Crystal, Symmetry, Case, Functional, Frequency below which heat is carried (50%) [cm-1], Frequency below which heat is carried (90%) [cm-1]
ErTlP2Se6, "P21, #4", temp. 300 K, r2SCAN+rVV10, 20, 56
SrCaAs2, P-62m, at 600 K, r2SCAN+rVV10, 47, 97
CaO2 (calcium peroxide), "C2/c, #15", temp. 300 K, r²SCAN, 144, 261
cubic aluminum arsenide, -, temp. 300 K, r²SCAN, 83, 125
BaCuO2 (barium cuprate), "Cmcm, #63", temp. 300 K, r²SCAN, 49, 166
AlScSr2O5, "Ima2, #46", temp. 300 K, r²SCAN, 69, 401
Sr2CaF6, Immm, at 600 K, r²SCAN, 68, 221
BaV2P4O14, "P-1, #2", temp. 300 K, r2SCAN+U, 71, 278
TiSm2O5, "Pnma, #62", temp. 300 K, r²SCAN, 49, 143
Ca8SrAs6, "R-3, #148", temp. 300 K, r2SCAN+rVV10, 42, 108
FeAsO4 (ferric arsenate), "P-1, #2", temp. 300 K, r2SCAN+U, 56, 156
CrYS3, "Pnma, #62", temp. 300 K, r²SCAN, 63, 210
HfZrTiPd4As4, Pm, at 300 K, r²SCAN, 41, 75
CsMnCl3, R-3m, at 300 K, r2SCAN+U+rVV10, 31, 153
Cr3RbS5, "C2/m, #12", temp. 300 K, r²SCAN, 85, 186
PtFeSbO6, "P-31c, #163", temp. 300 K, r2SCAN+U, 82, 213